Compound	Space group	Method	Result
Ag<sub>3</sub>Au	P6<sub>3</sub>/mmc	PBEsol	unit-cell volume 133.9 Å³; number of atoms in the cell 8; volume per atom 16.74 Å³
Ca3Al2O6	R-3	PBE0	unit-cell volume (hexagonal axes) 1360 Å³; number of atoms in the cell 99
BaCu2O4	I41/a	r2SCAN	unit-cell volume (Z = 4) 373.2 Å³
In<sub>36</sub>RhSe<sub>18</sub>Te<sub>17</sub>	P3m1	r²SCAN+rVV10	unit-cell volume (72 atoms) 2282 Å³; volume per atom 31.69 Å³
HfTiSe4	P2/m	r²SCAN+rVV10	unit-cell volume (6 atoms) 142.0 Å³
ordered Mg<sub>0.2</sub>Cd<sub>0.2</sub>Zn<sub>0.6</sub>O	Pna2<sub>1</sub>	HSE06	unit-cell volume (40 atoms) 506.4 Å³; volume per atom 12.66 Å³
PtPdGeSi	Pmc21	MACE-MPA-0 (machine-learned potential)	unit-cell volume (Z = 2) 126.3 Å³
Ba3ScO	Pm-3m	MACE-MPA-0 (machine-learned potential)	unit-cell volume 176.8 Å³; number of formula units Z 1; volume per atom 35.37 Å³